DFT results

When NiAs-type AlAs is calculated with r2SCAN meta-GGA, the conventional cell volume (4 atoms) is 72.28 Å³ and the volume per atom is 18.07 Å³.

We ran r2SCAN meta-GGA on the cesium silver lanthanum fluoride Cs3Ag2LaF9 (No. 164) and found that its conventional cell volume (Z = 1) is 296.7 Å³.

We ran PET-MAD-S 1.6 (machine-learned potential) on Sn3Si5Ge8 (No. 25) and found that its conventional cell volume is 383.7 Å³ and its number of formula units Z is 1.

When the tantalum titanium antimonide TaTiSb (No. 129) is calculated with HSE06 hybrid DFT, the conventional cell volume (Z = 2) is 111.4 Å³.

We ran LAK on the hafnium titanium nitride HfTi5N6 (No. 12) and found that its conventional cell volume (24 atoms) is 244.1 Å³.

We ran DFT (PBE) on intermetallic La2CoZn8 (No. 123) and found that its conventional cell volume (Z = 1) is 226.1 Å³.

When intermetallic Ta2WCo9 (No. 160) is calculated with vdW-DF-cx, the conventional cell volume (hexagonal axes, 36 atoms) is 414.6 Å³.

We ran r2SCAN meta-GGA on the titanium oxide Ti2O3 (No. 167) and found that its conventional cell volume (hexagonal axes) is 309.4 Å³ and its number of formula units Z is 6.